Simulation summary

## AgRbCsCl3 (P2_1/m, monoclinic)
r2SCAN+rVV10 results
energy above hull: 55 meV/atom
cohesive energy: 3.17 eV/atom
density: 3.38 g/cm³

## VKRb2F6 (C2/m, monoclinic)
r2SCAN+U results
energy above hull: 0.0 meV/atom
density: 3.58 g/cm³
experiment: VKRb2F6 (elpasolite, Fm-3m): density = 3.59 g/cm³ (powder)

## Pd2La2O7 (Fd-3m, cubic)
DFT (r2SCAN) results
energy above hull: 0.0 meV/atom
cohesive energy: 5.29 eV/atom
density: 6.90 g/cm³

## P2TeS6 (R3)
r2SCAN+rVV10 results
energy above hull: 0.0 meV/atom
cohesive energy: 3.29 eV/atom
density: 2.98 g/cm³
formation energy with spin-orbit coupling: -0.165 eV/atom

## In2SiTe (I-42d, tetragonal)
r2SCAN+rVV10 results
energy above hull: 81 meV/atom
cohesive energy: 3.29 eV/atom
density: 5.08 g/cm³
formation energy with spin-orbit coupling: -0.137 eV/atom

## GaSiSe3 (C2/m, monoclinic)
r2SCAN+rVV10 results
energy above hull: 74 meV/atom
cohesive energy: 3.69 eV/atom
density: 4.55 g/cm³

## CsLiSiP2 (C2/m)
r2SCAN+rVV10 results
energy above hull: 52 meV/atom
cohesive energy: 3.44 eV/atom
density: 3.15 g/cm³

## Ta6TiCs2O18 (P-3m1, trigonal)
DFT (r2SCAN) results
energy above hull: 0.0 meV/atom
cohesive energy: 6.97 eV/atom
density: 6.91 g/cm³
formation energy with spin-orbit coupling: -3.081 eV/atom
experiment: density = 6.93 g/cm³ (powder)

## NbTi3O8 (Cmc2_1, orthorhombic)
r2SCAN+U results
energy above hull: 103 meV/atom
density: 4.24 g/cm³

## SnV2 (I4/mmm, tetragonal)
DFT (r2SCAN) results
energy above hull: 0.0 meV/atom
cohesive energy: 4.37 eV/atom
density: 7.43 g/cm³
formation energy with spin-orbit coupling: -0.169 eV/atom

## CdMgNa2F6 (P2_1/c, monoclinic)
DFT (r2SCAN) results
energy above hull: 20 meV/atom
cohesive energy: 4.10 eV/atom
density: 3.96 g/cm³

## C18H16N2O2 (P-1, triclinic)
r2SCAN+rVV10 results
energy above hull: 199 meV/atom
cohesive energy: 5.14 eV/atom
density: 1.40 g/cm³